DFT results

Crystal; Space group; Theory; Remark; Result
hexagonal Ca3PBi; P-6m2, No. 187; GGA-PBE; -; cell volume V (5 atoms) 183.9 Å³
monoclinic SnGeS2; Cm, No. 8; rSCAN; doubtful: it relaxed to a cell whose proportions differ from the given one's by over 8%; "cell volume V 186.4 Å³; number of atoms in the cell 8"
CsBi2F7; Cmmm; SevenNet-l3i5 (machine-learned potential); -; "cell volume V 404.8 Å³; number of atoms in the cell 20; volume per atom 20.24 Å³"
tetragonal Sr4VO6; I4/mmm, No. 139; HSE; -; "cell volume V 323.4 Å³; number of formula units Z 2"
orthorhombic MnPuO4; Cmmm, No. 65; r²SCAN+U; -; cell volume V (12 atoms) 148.1 Å³
rhombohedral SnBiSb2; R-3m, No. 166; r²SCAN+rVV10; -; "cell volume V (hexagonal axes) 359.2 Å³; number of formula units Z 3; volume per atom 29.93 Å³"
hexagonal ScCo3B2; P6/mmm, No. 191; r²SCAN; -; cell volume V (6 atoms) 60.13 Å³
Li4SSe; P4/mmm; MS2; -; "cell volume V 98.67 Å³; number of formula units Z 1"
hexagonal Sn6SiO8; P63mc, No. 186; MACE-MPA-0 (machine-learned potential); -; "cell volume V 575.2 Å³; number of formula units Z 2; volume per atom 19.17 Å³"
tetragonal Sc5GeS4; I4/m, No. 87; revTPSS; -; "cell volume V (Z = 2) 364.9 Å³; volume per atom 18.24 Å³"
bcc In; -; GGA-PBEsol; -; "cell volume V 51.32 Å³; number of atoms in the cell 2"
orthorhombic IrPSe; Pmn21, No. 31; r²SCAN+rVV10; -; "cell volume V (6 atoms) 101.5 Å³; volume per atom 16.92 Å³"
orthorhombic Mo2CuNi; Pmm2, No. 25; r²SCAN; -; cell volume V (4 atoms) 52.92 Å³
Ti2RuNi2Al5; P4/mmm; r²SCAN; -; cell volume V (Z = 1) 138.7 Å³
orthorhombic Ge3Sn3C2; Pmm2, No. 25; HISS; -; "cell volume V 156.5 Å³; number of formula units Z 1"
ScZrZn2; Fm-3m; vdW-DF-cx; -; "cell volume V 286.9 Å³; number of atoms in the cell 16; volume per atom 17.93 Å³"
orthorhombic Cd2ZnS2Te; Imm2, No. 44; HSE; -; cell volume V (Z = 2) 318.4 Å³
SrIn2O4; Pnma; r²SCAN; -; "cell volume V 372.1 Å³; number of formula units Z 4; volume per atom 13.29 Å³"
Ta5Te8; C2/m; r²SCAN+rVV10; -; "cell volume V 665.1 Å³; number of formula units Z 2"
trigonal ZrSnS2Se2; P3m1, No. 156; PBE+D3(BJ); -; "cell volume V 141.5 Å³; number of formula units Z 1; volume per atom 23.59 Å³"
AuMnV2O7; C2; PET-OMat-S (machine-learned potential); -; cell volume V (Z = 2) 300.7 Å³
D023 TiAl3; I4/mmm, No. 139; r²SCAN; -; "cell volume V 248.4 Å³; number of atoms in the cell 16; volume per atom 15.52 Å³"
AgInTiTe3; P21/m; r²SCAN+rVV10; -; cell volume V (Z = 2) 325.7 Å³
tetragonal LuTa3C3N; P4/nmm, No. 129; DFT-LDA; -; "cell volume V 177.9 Å³; number of formula units Z 2"